First-principles data

At the r2SCAN level, W₂₄Mo₇Ge (space group Fm3̄m, No. 225) shows a cell volume (Z = 4) of 2022 Å³.
According to r²SCAN+SOC, Ba₂Rh (space group P4₂/mnm, No. 136) has a cell volume of 245.1 Å³ and a number of formula units Z of 2.
According to r2SCAN, Pd₅Zn₂In (space group Pbam, No. 55) has a cell volume of 242.4 Å³, a number of atoms in the cell of 16 and a volume per atom of 15.15 Å³.
According to r2SCAN, ZrMnFe (space group Cmcm, No. 63) has a cell volume of 375.8 Å³ and a number of formula units Z of 8.
According to LDA, HfTi₂S₄Se₂ (space group P3̄m1, No. 164) has a cell volume (9 atoms) of 174.3 Å³.
At the PET-OMAD-S (machine-learned potential) level, PdInAgCu (space group P4mm, No. 99) shows a cell volume of 63.63 Å³ and a number of formula units Z of 1.
According to r2SCAN, Pb₃Si₂ (space group R3̄m, No. 166) has a cell volume (hexagonal axes) of 965.1 Å³ and a number of formula units Z of 6.
At the PET-OMAD-S (machine-learned potential) level, GaAlAsSb (space group I2₁2₁2₁, No. 24) shows a cell volume (16 atoms) of 410.4 Å³ and a volume per atom of 25.65 Å³.
At the PBEsol level, Sn3SiC (space group Ima2) shows a cell volume (20 atoms) of 403.5 Å³ and a volume per atom of 20.18 Å³.
At the PBEsol level, Mo₃MnIn₂C₂ (space group P3m1, No. 156) shows a cell volume (Z = 1) of 110.3 Å³ and a volume per atom of 13.78 Å³.
At the rVV10 level, Ge₂BiSbSe₆ (space group R3, No. 146) shows a cell volume (hexagonal axes) of 843.6 Å³ and a number of atoms in the cell of 30.
At the r2SCAN level, Pb₂ZrSnO₆ (space group Fm3̄m, No. 225) shows a cell volume of 557.7 Å³, a number of atoms in the cell of 40 and a volume per atom of 13.94 Å³.